DFT results

| Formula | Space group | Method | Remark | Result |
|---|---|---|---|---|
| EuGa | C2/m | PBE | - | total spin moment per formula unit 0.00 μB |
| Co1 Ir1 Mn2 Rh2 Si2 | P-4m2 | PBEsol | another spin order may be lower | magnetic moment per formula unit 9.86 μB |
| MgAl₂O₄ spinel | - | HSE06 | - | net magnetic moment per formula unit 0.00 μB |
| Ag4 Cu4 Ru1 | I4/mmm | HSE06 | another spin order may be lower | magnetic moment 1.74 μB/formula unit |
| C1 Co1 La2 Zn1 | P4/mmm | r2SCAN | - | magnetic moment per formula unit 0.00 μB |
| As2 Se5 Si1 | P-1 | r²SCAN+rVV10 | - | magnetic moment per formula unit 0.00 μB |
| La6 Mn1 N2 Zn1 | I4/mmm | PBEsol+SOC | another spin order may be lower | magnetic moment 3.47 μB per formula unit |
| Cu1 Na4 O6 Te1 | C2/c | r2SCAN | the magnetic order is undecided | magnetic moment 1.00 μB per formula unit |